Computed values

Co3Te8 (R-3, rhombohedral); r²SCAN; field gradient Vzz (Co): 3.51 ×10²¹ V/m²; field gradient's asymmetry (Co): 0.92; quadrupole coupling size (Co): 35.6 MHz; highest NQR line (Co): 6.93 MHz
BaTm2NiO5 (Immm); r2SCAN+U; bulk modulus: 154 GPa